| Formula | Space group | System | Theory | Result |
|---|---|---|---|---|
| ZrTaC2 | P4/mmm, No. 123 | - | PBE | resistivity times mean free path, ρλ (in the basal plane) 10.32 10⁻¹⁶ Ω m²; resistivity times mean free path, ρλ (along c) 9.365 10⁻¹⁶ Ω m² |
| gamma-TiAl | P4/mmm | +3% biaxial strain in the (001) plane | LDA | resistivity times mean free path, ρλ (in the basal plane) 7.908 10⁻¹⁶ Ω m²; resistivity times mean free path, ρλ (along c) 11.18 10⁻¹⁶ Ω m²; mean in-plane stress, positive in tension 4.214 GPa |
| AlIrAgCu | P3m1, No. 156 | lattice fixed to that of RuIrAgCu | r2SCAN | resistivity times mean free path, ρλ (in the basal plane) 9.269 10⁻¹⁶ Ω m²; resistivity times mean free path, ρλ (along c) 10.65 10⁻¹⁶ Ω m² |
| hcp Li | - | - | revPBE+D3(BJ) | resistivity times mean free path, ρλ (in the basal plane) 8.556 10⁻¹⁶ Ω m²; resistivity times mean free path, ρλ (along c) 9.210 10⁻¹⁶ Ω m² |
| TiS | P4/nmm, No. 129 | lattice fixed to that of ZrS | r2SCAN | resistivity times mean free path, ρλ (in the basal plane) 5.789 10⁻¹⁶ Ω m²; resistivity times mean free path, ρλ (along c) 73.36 10⁻¹⁶ Ω m² |
| hcp Hf | - | at a pressure of 4 GPa | revPBE | resistivity times mean free path, ρλ (in the basal plane) 15.22 10⁻¹⁶ Ω m²; resistivity times mean free path, ρλ (along c) 11.85 10⁻¹⁶ Ω m² |
| B2 RhAl | - | -0.5% axial strain in the [111] direction | r2SCAN | resistivity times mean free path, ρλ (in the basal plane) 17.16 10⁻¹⁶ Ω m²; resistivity times mean free path, ρλ (along c) 17.54 10⁻¹⁶ Ω m²; energy relative to the unstrained cell 0.326 meV/atom; uniaxial stress, positive in tension -1.586 GPa |
| TaRuRhCu | P4mm, No. 99 | lattice fixed to that of TaRuRhAl | r2SCAN | resistivity times mean free path, ρλ (in the basal plane) 12.52 10⁻¹⁶ Ω m²; resistivity times mean free path, ρλ (along c) 26.25 10⁻¹⁶ Ω m² |
| WVN | R3m, No. 160 | - | r2SCAN | resistivity times mean free path, ρλ (in the basal plane) 11.13 10⁻¹⁶ Ω m²; resistivity times mean free path, ρλ (along c) 10.06 10⁻¹⁶ Ω m² |
| NiAs-type SnCu | P6_3/mmc, No. 194 | at a pressure of 2 GPa | r2SCAN | resistivity times mean free path, ρλ (in the basal plane) 8.531 10⁻¹⁶ Ω m²; resistivity times mean free path, ρλ (along c) 10.19 10⁻¹⁶ Ω m² |
| NiCuAl | P3m1 | - | RPBE | resistivity times mean free path, ρλ (in the basal plane) 8.946 10⁻¹⁶ Ω m²; resistivity times mean free path, ρλ (along c) 8.043 10⁻¹⁶ Ω m² |
| Mo | - | -1.6% biaxial strain parallel to (001) | r2SCAN | resistivity times mean free path, ρλ (in the basal plane) 6.024 10⁻¹⁶ Ω m²; resistivity times mean free path, ρλ (along c) 6.044 10⁻¹⁶ Ω m²; energy relative to the unstrained cell 14.31 meV/atom; mean in-plane stress, positive in tension -9.334 GPa |
| tetragonal Pt2Si | - | +3% biaxial strain parallel to (001) | r2SCAN | resistivity times mean free path, ρλ (in the basal plane) 8.010 10⁻¹⁶ Ω m²; resistivity times mean free path, ρλ (along c) 16.54 10⁻¹⁶ Ω m²; energy relative to the unstrained cell 12.69 meV/atom; mean in-plane stress, positive in tension -0.423 GPa |
| fluorite-type LaH2 | - | +3% biaxial strain parallel to (001) | PBEsol | resistivity times mean free path, ρλ (in the basal plane) 17.83 10⁻¹⁶ Ω m²; resistivity times mean free path, ρλ (along c) 15.69 10⁻¹⁶ Ω m²; energy relative to the unstrained cell 6.372 meV/atom; mean in-plane stress, positive in tension 2.420 GPa |
| Ti2CN | R3m | - | PBEsol | resistivity times mean free path, ρλ (in the basal plane) 12.44 10⁻¹⁶ Ω m²; resistivity times mean free path, ρλ (along c) 12.54 10⁻¹⁶ Ω m² |
| Ti2NbC2N | I4mm | - | PBEsol | resistivity times mean free path, ρλ (in the basal plane) 8.732 10⁻¹⁶ Ω m²; resistivity times mean free path, ρλ (along c) 8.563 10⁻¹⁶ Ω m²; Poisson's ratio (Hill average) 0.214; longitudinal speed of sound in a polycrystal 9.617 km/s; transverse speed of sound in a polycrystal 5.803 km/s; elastic Debye temperature 882.9 K |